Simulation summary

When LaAgBiO (space group P4/nmm) is calculated with DFT-r2SCAN, the energy above hull is 77 meV/atom, the cohesive energy is 4.73 eV/atom, the states at Fermi level is 0.24 per eV per atom, the unenhanced Sommerfeld coefficient is 2.28 mJ/(mol K²), the density is 8.33 g/cm³ and the formation energy with spin-orbit coupling is -1.766 eV/atom.

When YPtAl3 (space group I4mm) is calculated with DFT-r2SCAN, the energy above hull is 55 meV/atom, the cohesive energy is 5.01 eV/atom, the states at Fermi level is 0.40 per eV per atom, the unenhanced Sommerfeld coefficient is 4.75 mJ/(mol K²), the density is 6.36 g/cm³ and the formation energy with spin-orbit coupling is -0.884 eV/atom.